Simulation summary

Compound, Space group, Case, Method, Remark, Result
InPF6, Pa-3, -, HSE06 hybrid DFT, -, calculated smallest valence-to-conduction band separation at the same k-point 6.05 eV; calculated SOC-corrected band gap 6.02 eV
Cu2OF2, Ibam, -, r2SCAN+U, -, calculated smallest valence-to-conduction band separation at the same k-point 1.97 eV
Zn2OS, I-42d, hole transport, HSE06 + spin-orbit coupling, -, Seebeck coefficient α for a doping density of 1e+18/cm³ at 300 K 562 μV/K; Seebeck coefficient α for a doping density of 1e+19/cm³ at 300 K 367 μV/K; Seebeck coefficient α for a doping density of 1e+20/cm³ at 300 K 192 μV/K; Seebeck coefficient α for a doping density of 1e+21/cm³ at 300 K 84 μV/K
ScAlO3, P63/mmc, temperature: 300, "Boltzmann equation in PET-MAD, on a structure that the potential relaxed and DFT didn't", -, "average lattice thermal conductivity at 300 K from the Boltzmann transport equation with a machine-learned potential 22.10 W/m·K; lattice thermal conductivity along the most conductive direction at 300 K from the Boltzmann transport equation with a machine-learned potential 25.16 W/m·K; lattice thermal conductivity along the least conductive direction at 300 K (BTE, machine-learned potential) 15.99 W/m·K; lattice thermal conductivity anisotropy ratio κ_max/κ_min at 300 K (BTE, machine-learned potential) 1.57; direction-averaged LTC in the isotopically pure limit at 300 K (MLP-based phonon BTE) 22.21 W/m·K; MLIP-BTE average phonon linewidth normalized by frequency at 300 K 1.30 %"
Ru2CuAl3, Cmmm, -, r2SCAN meta-GGA, -, elastic constant C11 341 GPa; elastic constant C12 93.6 GPa; elastic constant C13 137 GPa; elastic constant C22 310 GPa; elastic constant C23 138 GPa; elastic constant C33 328 GPa
HgAl8, I4/mmm, -, SG4, -, V/N 17 Å3/atom
Ag3Ga2Al6, R-3m, "neutral vacant Al site (next to 9 Al and 3 Ga), 44-atom supercell, elemental reference states", DFT (PBEsol), doubtful, formation energy 0.6 eV
Rb2CePuS4, P2/m, -, r2SCAN+rVV10, -, net spin moment 0.5 μB per atom
Ca2Au9Bi, R-3m, -, r2SCAN meta-GGA, -, density of states at the Fermi level 0.25 per eV per atom
Li2SmSbS4, P2/m, -, r2SCAN meta-GGA, -, electron density-of-states effective mass 1.2 m₀; N_c at 300 K 3.4e+19 cm⁻³; E_CB2 − E_CB1 0.08 eV; hole eff. mass 0.37 m₀; hole density-of-states effective mass 0.46 m₀; effective density of states in the valence band at 300 K 8e+18 cm⁻³
Sc5Se2, C2/c, -, r2SCAN meta-GGA, -, Bader partial charge averaged over Sc sites 0.73 e; Bader partial charge averaged over Se sites -1.84 e
Nb12IrSn3, Pmmm, -, r2SCAN meta-GGA, -, shear elastic modulus 74.8 GPa; Young's modulus E 198 GPa; Poisson ratio (ν) 0.32; ρ 9.48 g/cm^3; bulk modulus (K) 184 GPa; universal anisotropy 0.42
SrCu2As2, I4/mmm, -, r2SCAN meta-GGA, -, density of states at the Fermi level 0.33 per eV per atom
YScMg2B2, P-4m2, -, r2SCAN meta-GGA, -, E_form -0.1 eV atom⁻¹
film of AgSbF6 (100) on PrBr3 (11-20), -, -, r2SCAN+rVV10, -, interfacial work of separation 0.280 J/m2; minimum atom–atom distance between film and substrate 2.53 Å; interface dipole 1.23 eV
CsCuCdSe2, Cmme, -, r2SCAN meta-GGA, -, calculated E_gap 2.1 eV
HfZrTi2Si4, Pm, -, PET-OMat-S (machine-learned potential), without LO-TO splitting, highest Γ-point phonon frequency 413 cm⁻¹
Ca4MgSe5, R-3m, -, HSE06 hybrid DFT, -, calculated E_gap 3.0 eV
RbNa2Sn2I7, Imm2, -, r2SCAN+rVV10, -, calculated E_gap 1.0 eV
ScInIrO6, P-31c, -, r2SCAN meta-GGA, -, electron density-of-states effective mass 4.1 m₀; N_c at 300 K 2.1e+20 cm⁻³; separation between the lowest conduction band and the next one of the same spin 0.00 eV; hole eff. mass 3.4 m₀; hole density-of-states effective mass 4.1 m₀; effective density of states in the valence band at 300 K 2.1e+20 cm⁻³
K2BaTe2, P-3m1, -, r2SCAN+rVV10, -, V/N 43 Å3/atom
ML antimonene on an Au (100) electrode, -, -, r2SCAN+rVV10 with HSE06 band edges, "this method failed a lab check: a barrier's change between two contacts, against spectra", electron barrier height 0.771 eV; hole barrier height 0.698 eV
ordered Hf0.5Zr0.5O2, Pc, "Mg substituting for Hf next to La substituting for Zr, alloy in an ordered configuration", HSE06 hybrid DFT, the host may rearrange around La_Zr–Mg_Hf(0); the host may rearrange around Mg_Hf(0), "binding energy E_b (neutral pair from neutral constituents, energy released on pairing) 1.37 eV"
VCu3Zn2, P4/mmm, -, r2SCAN meta-GGA, -, "real relative permittivity (n² − k²) at 633 nm -7.4; optical dielectric constant (imaginary part, 633 nm) 17"
film of ScRh3 (110) on ZnGeAs2 (110), -, -, r2SCAN+rVV10, -, minimum atom–atom distance between film and substrate 2.32 Å; interface dipole -0.40 eV
C18H14O4S3, P21, -, r2SCAN+rVV10, -, "carbon 2p occupation number per atom 2.9; carbon 2p band centre (filled states only, valence band top at zero) -4.56 eV; hydrogen 1s occupation number per atom 0.7; hydrogen 1s band centre (filled states only, valence band top at zero) -5.53 eV; oxygen 2p occupation number per atom 4.8; oxygen 2p band centre (filled states only, valence band top at zero) -3.49 eV"
Sc3Zn8Al, R3m, -, r2SCAN meta-GGA, -, density of states at the Fermi level 0.53 per eV per atom
amorphous Ge27In18Se55, -, -, r2SCAN meta-GGA, a learned potential made the glass, static relative permittivity 17.769
Y3InRh4O12, Pm, -, r2SCAN meta-GGA, -, ρ 7.23 g/cm^3; decomposition energy ΔE_d (compound minus competing phases) 16 meV/atom; atomisation energy per atom 5.67 eV atom⁻¹
TaMo2C3, P63/mmc, -, r2SCAN meta-GGA, -, E_form -0.3 eV atom⁻¹
Ba3LaScS6, R-3c, hole transport, r2SCAN + spin-orbit coupling, -, Seebeck coefficient α for a doping density of 1e+18/cm³ at 300 K 647 μV/K; Seebeck coefficient α for a doping density of 1e+19/cm³ at 300 K 450 μV/K; Seebeck coefficient α for a doping density of 1e+20/cm³ at 300 K 263 μV/K; Seebeck coefficient α for a doping density of 1e+21/cm³ at 300 K 112 μV/K
Cu2HgSiS4, Pc, -, DFT (PBEsol), -, V/N 19 Å3/atom